Within HSE06 + spin-orbit coupling, n-type carriers in tetragonal Bi2Pd2HfMg (space group #122) is found to have a (S²σ/τ)_max at room temperature of 9.5 ×10¹⁰ W/(m K² s), a (S²σ/τ)_max at T = 600 K of 29 ×10¹⁰ W/(m K² s) and a (S²σ/τ)_max at T = 900 K of 48 ×10¹⁰ W/(m K² s).

Within HSE06 + spin-orbit coupling, holes in orthorhombic PtCuAsS2 (space group #36) is found to have a (S²σ/τ)_max at room temperature of 3.4 ×10¹⁰ W/(m K² s), a (S²σ/τ)_max at T = 600 K of 11 ×10¹⁰ W/(m K² s) and a (S²σ/τ)_max at T = 900 K of 24 ×10¹⁰ W/(m K² s).

Within r2SCAN + spin-orbit coupling, holes in CuP3O8 (space group C2/m) (remark: The holes are so heavy that they may hop rather than move in bands, which the calculation assumes) is found to have a (S²σ/τ)_max at room temperature of 4.8 ×10¹⁰ W/(m K² s), a (S²σ/τ)_max at T = 600 K of 3.2 ×10¹⁰ W/(m K² s) and a (S²σ/τ)_max at T = 900 K of 2.4 ×10¹⁰ W/(m K² s).

Within r2SCAN + spin-orbit coupling, holes in triclinic ordered Ga1.75Al0.25O3 (space group #2) is found to have a (S²σ/τ)_max at room temperature of 13 ×10¹⁰ W/(m K² s), a (S²σ/τ)_max at T = 600 K of 20 ×10¹⁰ W/(m K² s) and a (S²σ/τ)_max at T = 900 K of 22 ×10¹⁰ W/(m K² s).

Within HSE06 + spin-orbit coupling, holes in triclinic Na2Cd3P4O14 (space group #2) (remark: The holes are so heavy that they may hop rather than move in bands, which the calculation assumes) is found to have a (S²σ/τ)_max at room temperature of 5.8 ×10¹⁰ W/(m K² s), a (S²σ/τ)_max at T = 600 K of 7.1 ×10¹⁰ W/(m K² s) and a (S²σ/τ)_max at T = 900 K of 7.8 ×10¹⁰ W/(m K² s).

Holes in BeP2 (space group C2/c) was studied in HSE06 + spin-orbit coupling, where its (S²σ/τ)_max at room temperature equals 10 ×10¹⁰ W/(m K² s), its (S²σ/τ)_max at T = 600 K equals 34 ×10¹⁰ W/(m K² s) and its (S²σ/τ)_max at T = 900 K equals 60 ×10¹⁰ W/(m K² s).

N-type carriers in orthorhombic dirubidium trisulfide (space group #36) was studied in HSE06 + spin-orbit coupling, where its (S²σ/τ)_max at room temperature equals 6.0 ×10¹⁰ W/(m K² s), its (S²σ/τ)_max at T = 600 K equals 17 ×10¹⁰ W/(m K² s) and its (S²σ/τ)_max at T = 900 K equals 27 ×10¹⁰ W/(m K² s).

Within r2SCAN + spin-orbit coupling, n-type carriers in monoclinic CuSrSbOSe2 (space group #11) (remark: The undoped crystal's own electrons and holes change the coefficient by 10 μV/K or more up to 10¹⁸ per cm³ at 900 K, and the second set's often at heavier doping and lower temperature too. Those values hang on the gap, and on giving electrons and holes the same relaxation time. r2SCAN usually makes a gap too narrow. HSE06 gives these bands a gap of 1.78 eV) is found to have a (S²σ/τ)_max at room temperature of 11 ×10¹⁰ W/(m K² s), a (S²σ/τ)_max at T = 600 K of 21 ×10¹⁰ W/(m K² s) and a (S²σ/τ)_max at T = 900 K of 30 ×10¹⁰ W/(m K² s).

N-type carriers in monoclinic AlScCaSiO6 (space group #5) was studied in r2SCAN + spin-orbit coupling, where its (S²σ/τ)_max at room temperature equals 11 ×10¹⁰ W/(m K² s), its (S²σ/τ)_max at T = 600 K equals 17 ×10¹⁰ W/(m K² s) and its (S²σ/τ)_max at T = 900 K equals 17 ×10¹⁰ W/(m K² s).

Holes in orthorhombic dicesium disulfide (space group #71) was studied in r2SCAN + spin-orbit coupling, where its (S²σ/τ)_max at room temperature equals 5.0 ×10¹⁰ W/(m K² s), its (S²σ/τ)_max at T = 600 K equals 12 ×10¹⁰ W/(m K² s) and its (S²σ/τ)_max at T = 900 K equals 17 ×10¹⁰ W/(m K² s).

Within r2SCAN + spin-orbit coupling, n-type carriers in monoclinic Pt3Si (space group #12) (remark: The undoped crystal's own electrons and holes change the coefficient by 10 μV/K or more up to 10²¹ per cm³ at 300 K, up to 10²¹ at 600 K and up to 10²¹ at 900 K, and the second set's often at heavier doping and lower temperature too. Those values, of which some even have their sign reversed, hang on the overlap, and on giving electrons and holes the same relaxation time) is found to have a (S²σ/τ)_max at room temperature of 2.6 ×10¹⁰ W/(m K² s), a (S²σ/τ)_max at T = 600 K of 7.4 ×10¹⁰ W/(m K² s) and a (S²σ/τ)_max at T = 900 K of 9.1 ×10¹⁰ W/(m K² s).

Electrons in TeO3 (space group Pnna) was studied in HSE06 + spin-orbit coupling, where its (S²σ/τ)_max at room temperature equals 2.7 ×10¹⁰ W/(m K² s), its (S²σ/τ)_max at T = 600 K equals 7.5 ×10¹⁰ W/(m K² s) and its (S²σ/τ)_max at T = 900 K equals 13 ×10¹⁰ W/(m K² s).

Within r2SCAN + spin-orbit coupling, n-type carriers in spinel zinc aluminum selenide is found to have a (S²σ/τ)_max at room temperature of 9.6 ×10¹⁰ W/(m K² s), a (S²σ/τ)_max at T = 600 K of 27 ×10¹⁰ W/(m K² s) and a (S²σ/τ)_max at T = 900 K of 51 ×10¹⁰ W/(m K² s).

Holes in BaGa4O7 (space group Pmn21) was studied in r2SCAN + spin-orbit coupling, where its (S²σ/τ)_max at room temperature equals 7.3 ×10¹⁰ W/(m K² s), its (S²σ/τ)_max at T = 600 K equals 9.1 ×10¹⁰ W/(m K² s) and its (S²σ/τ)_max at T = 900 K equals 9.4 ×10¹⁰ W/(m K² s).

N-type carriers in h-barium titanium oxide was studied in HSE06 + spin-orbit coupling, where its (S²σ/τ)_max at T = 900 K equals 36 ×10¹⁰ W/(m K² s).

Holes in AgAuTe4 (space group P2/c) was studied in r2SCAN + spin-orbit coupling (remark: The undoped crystal's own electrons and holes change the coefficient by 10 μV/K or more up to 10²⁰ per cm³ at 300 K, up to 10²⁰ at 600 K and up to 10²⁰ at 900 K, and the second set's often at heavier doping and lower temperature too. Those values, of which some even have their sign reversed, hang on the overlap, and on giving electrons and holes the same relaxation time. r2SCAN can close a real gap. HSE06 gives these bands a gap of 0.05 eV), where its (S²σ/τ)_max at room temperature equals 12 ×10¹⁰ W/(m K² s), its (S²σ/τ)_max at T = 600 K equals 31 ×10¹⁰ W/(m K² s) and its (S²σ/τ)_max at T = 900 K equals 55 ×10¹⁰ W/(m K² s).

Within r2SCAN + spin-orbit coupling, holes in monoclinic CdAg2GeTe3Se (space group #8) (remark: The undoped crystal's own electrons and holes change the coefficient by 10 μV/K or more up to 10¹⁸ per cm³ at 300 K, up to 10¹⁹ at 600 K and up to 10²⁰ at 900 K, and the second set's often at heavier doping and lower temperature too. Those values, of which some even have their sign reversed, hang on the gap, and on giving electrons and holes the same relaxation time. r2SCAN usually makes a gap too narrow. HSE06 gives these bands a gap of 0.50 eV) is found to have a (S²σ/τ)_max at room temperature of 11 ×10¹⁰ W/(m K² s), a (S²σ/τ)_max at T = 600 K of 31 ×10¹⁰ W/(m K² s) and a (S²σ/τ)_max at T = 900 K of 48 ×10¹⁰ W/(m K² s).

Within HSE06 + spin-orbit coupling, n-type carriers in monoclinic selenium monosulfide (space group #5) is found to have a (PF/τ)_max (300 K, abs(S) ≥ 100 μV/K) of 13 ×10¹⁰ W/(m K² s).

Within HSE06 + spin-orbit coupling, n-type carriers in triclinic NbSe2Cl2 (space group #2) is found to have a (S²σ/τ)_max at room temperature of 18 ×10¹⁰ W/(m K² s), a (S²σ/τ)_max at T = 600 K of 27 ×10¹⁰ W/(m K² s) and a (S²σ/τ)_max at T = 900 K of 30 ×10¹⁰ W/(m K² s).

Within HSE06 + spin-orbit coupling, holes in monoclinic zirconium pyroarsenate (space group #15) is found to have a (S²σ/τ)_max at room temperature of 7.1 ×10¹⁰ W/(m K² s), a (S²σ/τ)_max at T = 600 K of 11 ×10¹⁰ W/(m K² s) and a (S²σ/τ)_max at T = 900 K of 13 ×10¹⁰ W/(m K² s).

Holes in tetragonal SnGa2Te (space group #122) was studied in HSE06 + spin-orbit coupling, where its (S²σ/τ)_max at room temperature equals 5.7 ×10¹⁰ W/(m K² s), its (S²σ/τ)_max at T = 600 K equals 20 ×10¹⁰ W/(m K² s) and its (S²σ/τ)_max at T = 900 K equals 40 ×10¹⁰ W/(m K² s).

Holes in orthorhombic Ga2SrB2O7 (space group #63) was studied in r2SCAN + spin-orbit coupling (remark: The holes are so heavy that they may hop rather than move in bands, which the calculation assumes), where its (S²σ/τ)_max at room temperature equals 16 ×10¹⁰ W/(m K² s), its (S²σ/τ)_max at T = 600 K equals 22 ×10¹⁰ W/(m K² s) and its (S²σ/τ)_max at T = 900 K equals 23 ×10¹⁰ W/(m K² s).

Within HSE06 + spin-orbit coupling, n-type carriers in monoclinic BiTeSe (space group #12) is found to have a (S²σ/τ)_max at room temperature of 11 ×10¹⁰ W/(m K² s), a (S²σ/τ)_max at T = 600 K of 45 ×10¹⁰ W/(m K² s) and a (S²σ/τ)_max at T = 900 K of 82 ×10¹⁰ W/(m K² s).

Within HSE06 + spin-orbit coupling, holes in half-Heusler PdScSb (space group #216) is found to have a (PF/τ)_max (600 K, abs(S) ≥ 100 μV/K) of 18 ×10¹⁰ W/(m K² s) and a (PF/τ)_max (900 K, abs(S) ≥ 100 μV/K) of 36 ×10¹⁰ W/(m K² s).